Simulation summary

At the r²SCAN level, Na6O(AsO4)Cl (space group No. 216) shows an occupation n_4s per As atom of 0.5, a mean energy of the filled arsenic 4s states measured from the valence band edge of -8.83 eV, an occupation n_4p per As atom of 1.2, a mean energy of the filled arsenic 4p states measured from the valence band edge of -5.33 eV, an occupation n_2p per O atom of 5.2 and a mean energy of the filled oxygen 2p states measured from the valence band edge of -2.45 eV. At the r2SCAN+rVV10 with HSE06 band edges level, the point defect V_Ba in BaGa2As2 (space group No. 14) (growth conditions most conducive to defect formation) (remark: further charges may be stable) shows a formation energy (charge -2, Fermi level at VBM) of 2.87 eV. At the r²SCAN level, Sc2Mg2Au3Zn (space group No. 115) shows a bulk modulus B of 97 GPa. According to GGA-PBEsol, ordered Hg0.25Zn0.75S (space group No. 38) (atomic ordering with Imm2 symmetry) has a theoretical bandgap energy of 1.02 eV. At the r2SCAN+rVV10 level, Cd2SnGeAs4 (space group No. 82) shows a theoretical density of 5.62 g/cm3, an energy above the lowest-energy combination of other phases of 3 meV per atom and a cohesive energy per atom of 2.96 eV/atom. At the mBEEF level, C8H4N2Se2 (space group No. 14) (P = 1 GPa) shows a theoretical bandgap energy of 3.06 eV. At the r2SCAN+U level, Ni2CoMn3(PO4)6 (space group No. 1) shows a bulk modulus B of 151 GPa. At the r2SCAN+rVV10 level, C3H7NO5 (space group P21/c) shows a nitrogen electric field gradient (Vzz) of -0.25 ×10²¹ V/m², a N-site field-gradient asymmetry parameter of 0.85, a N NQCC (absolute value) of 0.125 MHz and a max. NQR freq. (N) of 0.121 MHz. At the r2SCAN+rVV10 with HSE06 band edges level, the BaB2Se6(001) [Cmce]/GaN(110) [F-43m] interface shows a VBO (BaB2Se6 − GaN) of 0.24 eV and a CBO (BaB2Se6 − GaN) of -0.17 eV. At the BEEF-vdW level, the point defect V_Sn^0 (site 1 of 5) in ordered Sn0.3125Ge0.6875 (space group No. 1) (48-atom supercell, Ge-rich conditions) (remark: doubtful: it includes the strain energy of another functional's geometry) shows an E_f of -0.70 eV. According to r2SCAN+U+rVV10, KBaCo2Br8 (space group No. 2) has a magnetic moment per atom of 0.00 μB/atom. At the HSE level, the point defect V_O in TeSeO4 (space group No. 9) (crystallographic site 4a located at 0.5, 0.25, 0.82) shows a (+2/+1) double donor level above the valence band of 1.62 eV, a (+2/+1) double donor level below the conduction band of 2.57 eV, a (+1/0) donor level above the valence band of 1.76 eV, a (+1/0) donor level below the conduction band of 2.43 eV, a (0/-1) acceptor level above the valence band of 3.11 eV and a (0/-1) acceptor level below the conduction band of 1.08 eV. At the r²SCAN level, MnFeAlB2 (space group No. 38) shows a theoretical bandgap energy of 0.00 eV. At the r2SCAN+U level, Ni5O8 (space group No. 12) shows a theoretical bandgap energy of 1.15 eV. At the r²SCAN level, NaAcSbH (space group P-6m2) shows a formation energy from the elements of -0.83 eV/atom. According to r²SCAN, LaTc2Al2B (space group No. 123) has a CIE L* of 72, a colour parameter a* of 10, a b* of 8 and a CIELAB chroma C* of 13.